Calculated properties

crystal, symmetry, functional, electronic DOS in a window of about ±0.2 eV centered on the Fermi energy [states/eV per atom], polycrystalline shear modulus in the Voigt-Reuss-Hill approximation [GPa], modulus of elasticity (Hill average) [GPa], VRH Poisson's ratio, polycrystalline P-wave velocity [km/s], isotropic aggregate VS [km/s]
NiMo5, "Cmmm, no. 65", r2SCAN, 1.172, 67.85, 186.8, 0.376, 5.859, 2.610